Simulation summary

Compound  Symmetry  Case  Theory  Remark  Result
Pt4Ni7Co  P-1  -  r2SCAN  -  cell volume per atom 12.3 Å³ per atom
magnesium silicon phosphide  Pna21  mobile electrons  HSE06 + spin-orbit coupling  -  Seebeck coefficient S at room temperature and doping concentration 1e+18 cm⁻³ -585 μV/K; Seebeck coefficient S at room temperature and doping concentration 1e+19 cm⁻³ -389 μV/K; Seebeck coefficient S at room temperature and doping concentration 1e+20 cm⁻³ -212 μV/K; Seebeck coefficient S at room temperature and doping concentration 1e+21 cm⁻³ -71 μV/K
VRb6Cl8  Fm-3m  -  r2SCAN+U+rVV10  -  effective DOS N_v (T = 300 K) 1.9e+21 per cm³; separation of the two highest valence bands in the VBM spin channel 0.00 eV; separation of the valence-band edges of the two spin channels 2.40 eV
NaAgF2  P63/mmc  -  r2SCAN  -  cell parameter a 3.226 Å; c lattice constant 11.66 Å; theoretical density 5.338 g/cm³; mean nearest-neighbour (NN) spacing 2.315 Å
Cd5Li2O5  C2/m  -  r2SCAN  -  CIE 1976 lightness 53; colour parameter a* -3; CIELAB b* -1; chroma C* 3
GeIrO4  Cmmm  -  r2SCAN  -  cell volume per atom 10.0 Å³ per atom
CaCu3Mn3TiO12  Im-3  random substitutional alloy  r2SCAN+U  -  cell volume per atom 9.5 Å³ per atom
GdTaO4  Cmc21  -  r2SCAN  -  pressure coefficient of the band gap dE_g/dP 13.5 meV/GPa; computed volume deformation potential of the band gap a_V -1.39 eV; computed hydrostatic deformation potential of the lowest direct gap (dE/d ln V) 1.53 eV; d ln M/d ln V 0.01; bulk modulus 103 GPa
Ga9Al6P3As10Te2  P1  close pair  r2SCAN  doubtful: a label or description may not fit the structure that was computed  binding energy E_b of the defect pair (negative for attraction) 0.091 eV
Pt4Mg2As  P4/mmm  -  r2SCAN  -  net spin moment 0.00 μ_B/atom
Pd3TaTi4  Pmmm  -  r2SCAN  -  incompressibility 159 GPa
Fe2GeSi  P21  -  r2SCAN  -  shear elastic modulus 105 GPa; Young's modulus 257 GPa
Pd8Y  I4/mmm  -  r2SCAN  -  shortest Pd–Pd distance 2.75 Å; Y–Pd nearest-neighbor distance 2.85 Å
SnMg2S4  Cmc21  -  MVS  -  electron band mass 0.49 m0
calcium indium sulfide  Cccm  S vacancy (VS), 8k position, fractional coordinates 0.25, 0.25, 0.18  r2SCAN with HSE06 band edges  further charges may be stable  trap level E_t − E_v (+2/0) 1.31 eV; trap depth E_c − E_t (+2/0) 1.80 eV; trap level E_t − E_v (0/−2) 2.47 eV; trap depth E_c − E_t (0/−2) 0.64 eV
Fe0.031B0.969As  F-43m  random substitutional alloy  r2SCAN  -  average B–As nearest-neighbor distance 2.08 Å; average Fe–As nearest-neighbor distance 2.22 Å